Calculations on Ir2NiCu2Al5 [Cm] (-3% biaxial strain in the (010) plane) with PET-OMAD-S (machine-learned potential) yield an energy relative to the unstrained cell of 24.05 meV/atom and a mean in-plane stress, positive in tension of -9.797 GPa.

Calculations on BrCl [Cmcm] (-1% biaxial strain in the (100) plane) with rVV10 (remark: doubtful: it relaxed to a cell whose proportions differ from the given one's by over 8%) yield an energy relative to the unstrained cell of 0.897 meV/atom and a mean in-plane stress, positive in tension of -0.494 GPa.

With PET-OMAD-S (machine-learned potential), we obtain for RuRh8 [I4/mmm] (+2% biaxial strain in the (001) plane, other dimensions held) an energy relative to the unstrained cell of 21.45 meV/atom and a mean in-plane stress, positive in tension of 12.31 GPa.

With r2SCAN-L, we obtain for monoclinic wolframite ScNbO4 (+1% biaxial strain in the (001) plane) an energy relative to the unstrained cell of 1.780 meV/atom and a mean in-plane stress, positive in tension of 2.877 GPa.

With DFT-PBEsol, we obtain for RbAsCl3F [P1] (-4.5% biaxial strain in the (001) plane) an energy relative to the unstrained cell of 5.756 meV/atom and a mean in-plane stress, positive in tension of -0.742 GPa.

Calculations on M'-YTaO4 [P2/c] (+1.5% shear strain between [010] and [100]) with PET-MAD-S 1.6 (machine-learned potential) yield an energy relative to the unstrained cell of 0.651 meV/atom and a shear stress of 1.109 GPa.

With DFT (LDA), we obtain for Cs2AgAuTe2 [P-6m2] (+1% uniaxial strain along [0001], other dimensions held) an energy relative to the unstrained cell of 0.382 meV/atom and a uniaxial stress, positive in tension of 0.370 GPa.

Calculations on In4SnO8 [C2/m] (-2.4% uniaxial strain along [001]) with DFT-r2SCAN yield an energy relative to the unstrained cell of 2.715 meV/atom and a uniaxial stress, positive in tension of -2.500 GPa.

Calculations on Sr2Ta2O7 [Cmc2_1] (+1.5% uniaxial strain along [010]) with DFT-r2SCAN yield an energy relative to the unstrained cell of 1.359 meV/atom and a uniaxial stress, positive in tension of 2.388 GPa.

With GFN1-xTB (tight binding), we obtain for hexagonal GaN (-2.4% uniaxial strain along [1-100]) an energy relative to the unstrained cell of 3.457 meV/atom and a uniaxial stress, positive in tension of -3.547 GPa.

Calculations on ordered Ga0.75Al0.25P0.5Sb0.5 [R3m] (+2.4% uniaxial strain along [11-20]) with vdW-DF2 yield an energy relative to the unstrained cell of 3.325 meV/atom and a uniaxial stress, positive in tension of 1.643 GPa.

Calculations on AgSnGaF6 [P3] (+3% biaxial strain in the (0001) plane, other dimensions held) with BEEF-vdW yield an energy relative to the unstrained cell of 5.229 meV/atom and a mean in-plane stress, positive in tension of 2.043 GPa.